Cs2SrCu2H6 (R-3m, No. 166) | r2SCAN | electron effective mass 1.60 m_e